Formula & Symmetry & Case & Theory & Remark & Result \\
\hline
Zr4AlC2 & Cmcm & (010) surface, ending in Zr over Al & r2SCAN & - & work function 3.52 eV \\
Pb3Zr2TiO9 & Cm & electrons & r2SCAN with spin–orbit coupling & - & Seebeck coefficient at 600 K and a carrier concentration of 1e+18 cm⁻³ -630 μV/K; Seebeck coefficient at 600 K and a carrier concentration of 1e+19 cm⁻³ -433 μV/K; Seebeck coefficient at 600 K and a carrier concentration of 1e+20 cm⁻³ -247 μV/K; Seebeck coefficient at 600 K and a carrier concentration of 1e+21 cm⁻³ -98 μV/K \\
MnCoPtGa & - & (110)-cut slab, approx. thickness 8 Å, Fe instead of the outermost Co & SOGGA & - & density of states N(E) averaged over approximately E$_F$ ± 0.2 eV 0.840 states/eV per atom; electron spin polarization in an energy window around E$_F$ -38.68 %; largest single-site spin moment (m$_{max}$) 3.623 Bohr magnetons \\
La$_3$FeO$_6$ & Cmc2$_1$ & - & r2SCAN+U & - & √⟨u²⟩ per Cartesian component for La at 298 K 0.073 angstrom; √⟨u²⟩ per Cartesian component for Fe at 298 K 0.074 angstrom; √⟨u²⟩ per Cartesian component for O at 298 K 0.090 angstrom \\
C$_4$H$_8$BF$_4$LiO & P2$_1$/c & - & r2SCAN+rVV10 & - & 1s orbital population per H atom (occupied states) 0.7; centre of gravity of the occupied H 1s states with respect to the top of the valence band -4.36 eV; 2p orbital population per B atom (occupied states) 0.8; centre of gravity of the occupied B 2p states with respect to the top of the valence band -6.99 eV; 2p orbital population per C atom (occupied states) 2.9; centre of gravity of the occupied C 2p states with respect to the top of the valence band -3.93 eV \\
ScTiNi2 & P4/mmm & (110) surface, 4.3 Å film & BEEF-vdW & doubtful: it includes the strain energy of another functional's geometry & γ$_{surf}$ 1.43 J/m² \\
HfPdAl & Pnma & - & r2SCAN & - & avg. Bader charge (Hf) 1.61 e; avg. Bader charge (Pd) -3.00 e; avg. Bader charge (Al) 1.39 e \\
CaSn$_2$N$_2$ (0001) & R$\bar{3}$m & Sn-terminated, with N beneath & r2SCAN+rVV10 & - & γ$_{surf}$ 0.16 J/m² \\
InSe & P63mc & temperature: 600, bands: hse06, carriers: electrons, doping: 19 & AMSET without the carriers' screening of phonons (r2SCAN's bands fitted to HSE06's, with spin-orbit coupling) & - & Seebeck coefficient calculated with AMSET at 600 K and an electron concentration of 10¹⁹ cm⁻³ -148 μV/K; AMSET-calculated power factor (PF) at 600 K, maximised over electron concentration 5.3 μW/(cm K²); peak n-type thermoelectric power factor S²σ at 600 K along the most favorable axis, from AMSET 5.7 μW/(cm K²); ratio of the maximum n-type power factor along the best axis to the worst-axis power factor at the same carrier concentration (AMSET, 600 K) 1.1; zT_max (n-type, 600 K, assumed κ$_{lat}$) 0.27 \\
Ni9AuSi2 & P4/mmm & - & SevenNet-l3i5 (machine-learned potential) & - & lowest optical phonon frequency at Γ (imaginary shown as negative) 71.46 1/cm \\
Rh$_4$ZnAl$_5$ & P4/mmm & - & r2SCAN & - & Drude plasma energy ħΩ_p 4.29 eV; root-mean-square Fermi velocity 5.76 ×10⁵ m/s; ρλ 16.9 ×10⁻¹⁶ Ω m²; lowest free-carrier plasma energy 4.20 eV; ω$_p$,max 4.47 eV; best-axis ρλ 16.4 ×10⁻¹⁶ Ω m² \\
La$_2$IrAu$_3$Al$_4$ & P$\bar{4}$m2 & - & r2SCAN & - & stiffness matrix element C$_{11}$ 171 GPa; stiffness matrix element C$_{12}$ 66.7 GPa; stiffness matrix element C$_{13}$ 90.8 GPa; stiffness matrix element C$_{33}$ 153 GPa; stiffness matrix element C$_{44}$ 52.1 GPa; stiffness matrix element C$_{66}$ 17.1 GPa \\
Ba(OH)Br·2H$_2$O & P4/nmm & - & r2SCAN+rVV10 & - & Pugh's ratio B/G 2.17; speed of longitudinal sound waves 3.64 km s⁻¹; shear sound velocity 1.94 km s⁻¹; mean sound velocity v$_m$ 2.17 km s⁻¹; characteristic Debye temperature Θ 282 K; minimum lattice thermal conductivity κ$_{min}$ 0.80 W m⁻¹ K⁻¹ \\
SrCaLa$_2$Pt & P4/mmm & - & r2SCAN & - & g(E$_F$) 1.00 per eV per atom \\
KSbB2O6 & Cc & holes & r2SCAN with spin–orbit coupling & The holes are so heavy that they may hop rather than move in bands, which the calculation assumes & maximum PF/τ at room temperature 8.9 ×10¹⁰ W/(m K² s); maximum PF/τ at 600 K 11 ×10¹⁰ W/(m K² s); maximum PF/τ at 900 K 11 ×10¹⁰ W/(m K² s) \\
KAl$_5$S$_8$ & C2/m & - & r2SCAN & - & valence-band hole effective mass at an angle of 2° to c 0.70 m_e; hole effective mass along b 2.7 m_e; effective hole mass along a direction tilted 2° from the normal to the b–c plane 4.4 m_e \\